YZrNi2 [P21/m]; r²SCAN; cell volume (8 atoms): 145.7 Å³; volume per atom: 18.21 Å³
H4 Sr1 Zn1 [Cmc2_1, No. 36]; r²SCAN; unit cell volume: 275.3 Å³; number of formula units Z: 4; volume per atom: 11.47 Å³
Al1 As3 B2 [I-4m2, No. 119]; GGA-PBEsol; volume of the conventional unit cell: 197.6 Å³; number of atoms in the cell: 12
Ge1 Hg1 Na2 S1 Se2 Te1 [P1, No. 1]; r²SCAN; conventional cell volume: 218.9 Å³; number of formula units Z: 1
Mg1 O2 Rb2 [Ibam, No. 72]; AM05; conventional cell volume: 384.6 Å³; number of atoms in the cell: 20; volume per atom: 19.23 Å³
osmium digermanide (OsGe2) [C2/m, No. 12]; r²SCAN; unit cell volume (12 atoms): 188.4 Å³
Hf1 Mo2 O5 [P-1, No. 2]; r²SCAN; unit cell volume (Z = 5): 505.6 Å³
Pb1 Zr3 [P6_3/mmc, No. 194]; GGA-PBEsol; volume of the unit cell: 176.6 Å³; number of formula units Z: 2